Simulation summary

- Al₂NP [P6̄m2]: vdW-DF-cx conventional cell volume (Z = 1) 78.37 Å³
- NbW₈Mo [R3m]: DFT-r2SCAN unit cell volume (hexagonal axes) 481.5 Å³, number of formula units Z 3, volume per atom 16.05 Å³
- La₈S₁₁ [Cmcm]: r2SCAN+rVV10 volume of the unit cell (76 atoms) 2035 Å³, volume per atom 26.77 Å³
- Hg₂ZnSb₂ [P3m1]: DFT-r2SCAN unit cell volume 131.1 Å³, number of atoms in the cell 5
- Ca₃Ti₂O₇ [I4/mmm]: DFT-r2SCAN cell volume V 287.5 Å³, number of atoms in the cell 24
- SmPtSi₃ [I4mm]: DFT-PBE volume of the unit cell (Z = 2) 180.3 Å³
- YScMg₁₄ [Cm]: DFT-r2SCAN unit cell volume (Z = 8) 3011 Å³
- GaAl₂BP₄ [R3m]: DFT-r2SCAN unit cell volume (hexagonal axes) 439.2 Å³, number of formula units Z 3
- BiGaTe₃ [R3m]: DFT-PBEsol conventional cell volume (hexagonal axes) 430.5 Å³, number of atoms in the cell 15
- CsMoO₃(OH) [P2₁/c]: DFT-r2SCAN unit cell volume (28 atoms) 513.2 Å³, volume per atom 18.33 Å³
- Cr2Pd9Au [P4/mmm]: DFT-r2SCAN cell volume (12 atoms) 180.0 Å³, volume per atom 15.00 Å³
- V12NiSi3 [Pmmm]: DFT-r2SCAN conventional cell volume 203.2 Å³, number of formula units Z 1
- Ba₂ZrTiO₆ [Fm3̄m]: WC cell volume V 543.6 Å³, number of formula units Z 4, volume per atom 13.59 Å³
- Pb₃WO₆ [R3̄]: DFT-r2SCAN volume of the conventional unit cell (hexagonal axes) 996.6 Å³, number of atoms in the cell 60, volume per atom 16.61 Å³
- PdAu₆ [R3̄m]: PET-OMat-S (machine-learned potential) cell volume (hexagonal axes, Z = 3) 369.9 Å³
- monoclinic Li2SnO3 [C2/c]: DFT-HSE06 unit cell volume 476.2 Å³, number of atoms in the cell 48
- La₃In₂Al [P3̄m1]: DFT-r2SCAN conventional cell volume 359.6 Å³, number of formula units Z 2
- UPdGa [P6̄2m]: DFT-PBEsol unit cell volume 166.1 Å³, number of atoms in the cell 9
- Hf₂Pt₂GaSb [I4̄2d]: DFT-r2SCAN unit-cell volume 489.7 Å³, number of formula units Z 4
- InSn [Cmme]: PET-MAD-S 1.6 (machine-learned potential) unit cell volume 213.3 Å³, number of atoms in the cell 8
- NbW [Amm2]: DFT-PBEsol unit cell volume 262.8 Å³, number of atoms in the cell 16
- Na₃NpF₈ [I4/mmm]: r2SCAN+U unit cell volume (Z = 2) 312.7 Å³
- Ba2CaO2I2 [I4/mmm]: DFT-r2SCAN cell volume V 391.2 Å³, number of formula units Z 2, volume per atom 27.94 Å³
- NbAsP [P-1]: DFT-HSE06 volume of the unit cell (Z = 2) 101.2 Å³